Simulation summary

At the r2SCAN, from the Fermi surface level, B33 HfNi shows a mean intraband plasma frequency of 3.84 eV. According to r2SCAN, from the Fermi surface, CoSbSc (F$\bar{4}$3m, cubic) has a mean intraband plasma frequency of 3.05 eV. According to r2SCAN, from the Fermi surface, SrGaGe (P63/mmc) has a mean intraband plasma frequency of 2.83 eV.